Simulation summary

Hf6Ga2B (hafnium gallium boride) [P-62m] by r²SCAN → reflectance (450 nm) 49 %, reflectance (550 nm) 58 %, reflectance (633 nm) 57 %, reflectance (650 nm) 56 %
LaRh6Sn3Si (lanthanum rhodium tin silicide) [P-6m2] by r²SCAN → permittivity at 633 nm (ε1) 1.0, permittivity at 633 nm (ε2) 20
BaInN (barium indium nitride) [P4/nmm] by SG4 → volume 23.0 Å³/atom
SrCu2RhN3 (strontium copper rhodium nitride) [P-1] by r²SCAN → volume 14.5 Å³/atom